{"compound": "Y3C4S", "space_group": "Immm", "method": "r2SCAN meta-GGA", "density [g/cm³]": 4.53, "energy above competing phases [meV/atom]": 60, "cohesive energy [eV/atom]": 6.59, "states at Fermi level [per eV per atom]": 0.31}
{"compound": "U2ReIr", "space_group": "Pmm2", "method": "r2SCAN meta-GGA", "density [g/cm³]": 19.36, "cohesive energy [eV/atom]": 6.63, "states at Fermi level [per eV per atom]": 0.758}
{"compound": "β-InCl", "system": "neutral F interstitial, Cl-rich limit, 24-atom supercell", "method": "r²SCAN+rVV10", "formation energy [eV]": -2.8}
{"compound": "Li7B2", "space_group": "Cmmm", "method": "r2SCAN meta-GGA", "net magnetic moment [μB/atom]": 0.0}
{"compound": "Eu2ScTaN4", "space_group": "P2/m", "method": "r2SCAN meta-GGA", "density [g/cm³]": 9.26, "cohesive energy [eV/atom]": 6.02, "states at Fermi level [per eV per atom]": 0.54}
{"compound": "TlScAlF7", "space_group": "Pm", "system": "no spin", "method": "r²SCAN+rVV10", "calculated band gap [eV]": 4.8}
{"compound": "TlF", "space_group": "Pbcm", "method": "r²SCAN+rVV10", "lowest optical vibration at Γ [cm⁻¹]": 41, "highest vibration at Γ, with the longitudinal shift [cm⁻¹]": 343, "least principal static permittivity": 10.35}
{"compound": "LiMg3Au4Ge4", "space_group": "P-43m", "method": "r2SCAN meta-GGA", "volume [Å³/atom]": 19}